{"formula": "MnHf(SO4)3", "sg": "R3c", "xc": "DFT-HSE06", "size of the largest magnetic moment inside any manganese atomic sphere [μ_B]": 4.29}
{"formula": "orthorhombic indium aluminum sulfide InAlS₂", "sg": "No. 46", "case": "(010) facet, thickness t = 13.5 Å", "xc": "DFT-HSE06", "mean nearest-neighbour distance [Å]": 2.350, "film thickness (nucleus to nucleus) [Å]": 12.00, "smallest interatomic separation [Å]": 2.131}